Formula; Functional; W_sep [J/m^2]; Minimum distance across the interface d_min [Å]; Contact potential [eV]
YCo5(10-10)/TiAlN2(001) [rock salt (100)]; r2SCAN+rVV10; 3.17; 1.97; 3.24